According to r2SCAN+rVV10, BiPtTe (Pmn2₁, orthorhombic) has an ε_1 at 633 nm of 3.5 and an imaginary dielectric function ε_2(633 nm) of 25.

According to r2SCAN meta-GGA, GaMo₄Te₄S₄ (F-43m, cubic) has a width of the fully spin-polarized energy window below the VBM of 0.01 eV and a spin splitting between the conduction band edges of 0.83 eV.

According to r2SCAN meta-GGA, Sc₃ZrAl₄ (Pmma, orthorhombic) has an atomic volume of 19 Å^3/atom.

According to HSE06 hybrid DFT, NbTa₅Mo₆ (Immm, orthorhombic) (pressure: 9 GPa) has a N(E) within ~0.4 eV of E_F of 0.589 states/eV per atom.

According to r2SCAN with HSE06 band edges, the V_O defect in AgZnPO₄ (P2₁, monoclinic) (2a site (0.23, 0.17, 0.68), in equilibrium with the host's decomposition products) (remark: further charges may be stable) has an energy of formation for net charge +2 with the electron chemical potential at the VBM of 0.23 eV, an energy of formation for net charge +1 with the electron chemical potential at the VBM of 1.89 eV and an energy of formation for net charge 0 with the electron chemical potential at the VBM of 3.20 eV.

According to HSE06 hybrid DFT, the Hᵢ defect in La(CN₂)Cl (P2₁/m, monoclinic) has an ε(-/+) − E_v of 3.07 eV and an E_c − ε(-/+) of 1.59 eV.

According to r2SCAN+rVV10, SbNS2Cl6 (Immm) has a size of the N NMR quadrupolar coupling C_Q of 0.101 MHz, a highest N NQR frequency of 0.086 MHz, a principal component of the electric field gradient at the sulfur site of 15.4 ×10²¹ V/m², a η_Q(S) of 0.03, a size of the S NMR quadrupolar coupling C_Q of 25.9 MHz and a highest S NQR frequency of 12.9 MHz.

At the r2SCAN meta-GGA level, CuMg₂IrO₆ (P2₁/c, monoclinic) shows a maximum on-site magnetic moment of 0.91 Bohr magnetons, a saturation magnetisation μ_0M_s of 0.00 T, an abs(P(E_F)) of 0.00 % and an energy advantage of parallel spin alignment over the best alternative arrangement of -23 meV per magnetic atom.

At the r2SCAN meta-GGA level, KNaPbF₆ (P-31c, trigonal) shows a conduction-band effective mass of 1.30 m_0.

According to r2SCAN+U, SrCu₁₀O₆ (C2, monoclinic) has a κ_L along a at 300 K (BTE, r2SCAN+U) of 1.00 W/m·K, a κ_lat,b (300 K, BTE, r²SCAN+U) of 1.20 W/m·K, a phonon thermal conductivity in the c direction at 300 K from the BTE with r2SCAN+U force constants of 0.92 W/m·K, a maximum directional κ_L at 300 K from the r2SCAN+U phonon Boltzmann transport equation of 1.20 W/m·K, a MFP above which phonons contribute half of κ_L at 300 K from the Boltzmann transport equation with r²SCAN+U of 10.8 nm and an average κ_L at 300 K without isotope scattering (r2SCAN+U, phonon BTE) of 1.04 W/m·K.

At the r2SCAN + SOC level, MgCrV₃S₈ (R3m, rhombohedral) shows a m_L(V) with spins along the c direction of -0.017 Bohr magnetons and a m_L(V) with spins along the a direction of -0.021 Bohr magnetons.

At the r2SCAN meta-GGA level, CuPt2RhO6 (Cmmm) shows a minimum Rh–O interatomic distance of 1.93 Å, a minimum Pt–O interatomic distance of 2.00 Å and a minimum Cu–O interatomic distance of 2.12 Å.

According to r2SCAN+rVV10, Fe2NbSb (P4/mmm) has a maximum on-site magnetic moment of 2.61 Bohr magnetons, a saturation magnetisation μ_0M_s of 0.00 T, an abs(P(E_F)) of 0.00 % and an energy advantage of parallel spin alignment over the best alternative arrangement of -94 meV per magnetic atom.

According to r2SCAN and HSE06, LaCuF₆ (R-3, rhombohedral) has a highest infrared-active longitudinal optical mode frequency of 587 cm-1.

At the HSE06 hybrid DFT level, BaAs (Immm, orthorhombic) shows a calculated minimum direct band gap of 1.19 eV and a calculated SOC-corrected band gap of 0.74 eV.

At the r2SCAN meta-GGA level, Nb₅Co₄Ge (C2/m, monoclinic) shows a formation energy of -0.2 eV per atom.